Calculated properties

G0W0 from r2SCAN run on orthorhombic In₅As₃Se₃ (space group Pmm2) (remark: or more) finished: hole mass by G0W0, in the heaviest direction = 50 mₑ